Compound  Symmetry  Method  Result
RbAgO2  Pmmm  r²SCAN  unit cell volume 69.24 Å³; number of formula units Z 1
Ca2Ir3Al9  Cmcm  r²SCAN  unit cell volume 943.6 Å³; number of formula units Z 4; volume per atom 16.85 Å³
CaHgO2  R-3m  r2SCAN0  unit cell volume (hexagonal axes) 205.0 Å³; number of atoms in the cell 12
MgCdSe2  Pna21  HSE  unit cell volume 441.8 Å³; number of formula units Z 4; volume per atom 27.61 Å³
CsTiBr4  Cmcm  r2SCAN+U+rVV10  unit cell volume 825.4 Å³; number of atoms in the cell 24
Pb2CdS2Se  P3m1  GGA-PBE  unit cell volume 154.2 Å³; number of formula units Z 1
KAg2SbS3  P-1  HSE06+D3  unit cell volume (28 atoms) 654.1 Å³
BaPd2In9  P6/mmm  r²SCAN  unit cell volume (Z = 1) 307.6 Å³